Ta5RuB4 (Pmm2); DFT (PBE); magnetic moment: 0.00 μB per formula unit
dolerophanite (Cu$_{2}$O$_{5}$S); vdW-DF-cx (remark: in its own antiferromagnetic order); magnetic moment: 0.00 μB per formula unit
B2 MgY; DFT (PBE); net moment: 0.00 μB/formula unit
rhombohedral U$_{3}$K$_{3}$GeS$_{8}$ (R$\bar{3}$m, no. 166); r²SCAN+rVV10; total spin moment per formula unit: 7.00 μB
hexagonal UAg$_{2}$F$_{6}$ (P$\bar{6}$2m, no. 189); HISS (remark: another spin order may be lower); magnetic moment: 2.00 μB/formula unit
cubic Re$_{4}$LaP$_{12}$ (Im$\bar{3}$, no. 204); DFT (r2SCAN); net moment per formula unit: 4.6 μB
orthorhombic WSn$_{11}$Ti$_{4}$O$_{32}$ (Fmm2, no. 42); r²SCANh; M$_{tot}$: 0.00 μB per formula unit
orthorhombic HfZn$_{3}$PN$_{5}$ (Cmc2$_{1}$, no. 36); r²SCAN+rVV10; net moment: 0.00 μB/formula unit
monoclinic Co$_{2}$Sr$_{2}$As$_{3}$ (C2/m, no. 12); DFT (PBE); total spin moment per formula unit: 0.04 μB
Heusler Ru2TiSn (Fm-3m); DFT (r2SCAN); net magnetic moment: 0.00 μB/formula unit
tetragonal GaMn$_{6}$Ge (P4/mmm, no. 123); HSEsol; magnetic moment: 7.96 μB per formula unit
rhombohedral VAlCl$_{6}$ (R$\bar{3}$, no. 148); SCAN (remark: another spin order may be lower); total magnetic moment: 2.0 μB per formula unit
monoclinic Co$_{4}$RhRu (C2/m, no. 12); AM05 (remark: another spin order may be lower); total magnetic moment per formula unit: 8.03 μB
rhombohedral CaSb$_{2}$RuO$_{6}$ (R3, no. 146); OFR2 (remark: another spin order may be lower); net moment per formula unit: 2.0 μB
monoclinic MoTiLaSrO$_{6}$ (Pc, no. 7); r²SCAN+U; net magnetic moment: 0.00 μB/formula unit
orthorhombic CoRu$_{7}$ (Pmmm, no. 47); DFT (PBE) (remark: another spin order may be lower); total spin moment: 1.09 μB/formula unit
monoclinic FeAl$_{2}$Mg$_{2}$S$_{6}$ (C2/m, no. 12); SCAN (remark: another spin order may be lower); net moment: 4.00 μB/formula unit
rhombohedral CrF$_{3}$ (R$\bar{3}$c, no. 167); LAK (remark: in its own antiferromagnetic order); total spin moment per formula unit: 0.00 μB
tetragonal FeIr$_{8}$ (I4/mmm, no. 139); DFT-LDA; net magnetic moment: 1.42 μB/formula unit
Sc3Co2 (C2/m); DFT (r2SCAN); M$_{tot}$: 0.00 μB per formula unit
tetragonal PbF$_{3}$ (P4$_{2}$/m, no. 84); HSE06+D3; total spin moment: 0.00 μB/formula unit
tetragonal NiMg$_{7}$O$_{8}$ (P4/mmm, no. 123); r²SCAN+U; total spin moment per formula unit: 0.00 μB
orthorhombic Ba$_{3}$Ti$_{2}$ReO$_{12}$B$_{2}$ (Ima2, no. 46); DFT (r2SCAN); net moment: 0.00 μB/formula unit
tetragonal Ta$_{2}$NiO$_{6}$ (P4$_{2}$/mnm, no. 136); MGGAC (remark: other calculations of this phase find no net moment); total magnetic moment: 2.00 μB per formula unit
Laves phase Fe$_{3}$U$_{2}$Ge; DFT (r2SCAN); magnetic moment per formula unit: 1.99 μB
cubic Co$_{3}$Te$_{4}$ (Fd$\bar{3}$m, no. 227); DFT (PBE); magnetic moment: 0.00 μB per formula unit
BaSrBiS4 (Cm, No. 8); r²SCAN+rVV10; net moment per formula unit: 0.00 μB
monoclinic SnCs$_{3}$Te$_{3}$ (C2/c, no. 15); r²SCAN+rVV10; total spin moment: 0.00 μB per formula unit
hexagonal Al$_{2}$FeCa$_{3}$Si$_{3}$ (P6$_{3}$/mmc, no. 194); DFT (PBE); total spin moment: 0.00 μB per formula unit
HgFe2S2 (I4/mmm); r²SCAN+rVV10; total spin moment: 0.00 μB per formula unit
orthorhombic CdZn$_{2}$Ti$_{3}$ (Cmmm, no. 65); DFT (PBEsol) (remark: another spin order may be lower); total magnetic moment: 1.27 μB per formula unit
monoclinic Al$_{3}$YN$_{4}$ (Cm, no. 8); DFT (r2SCAN); net moment: 0.00 μB/formula unit